DFT results

Mn4SiO4(TeO3)Br2 (P21/m); r2SCAN+U+rVV10; mean atoms-in-molecules (AIM) basin volume for Mn: 10.8 Å^3; mean atoms-in-molecules (AIM) basin volume for Si: 2.8 Å^3; mean atoms-in-molecules (AIM) basin volume for O: 13.9 Å^3; mean atoms-in-molecules (AIM) basin volume for Te: 19.7 Å^3; mean atoms-in-molecules (AIM) basin volume for Br: 32.7 Å^3
Pb2CdI6 (P-31m); DFT (LDA); volume: 37.8 Å^3/atom